| Formula | Symmetry | Functional | Result |
|---|---|---|---|
| monoclinic gallium niobium oxide GaNbO4 | C2/m, No. 12 | DFT (r2SCAN) | ΔEf -2.57 eV per atom |
| monoclinic SnSiSe3 | C2/m, No. 12 | r2SCAN+rVV10 | magnetic moment 0.00 μ_B/atom |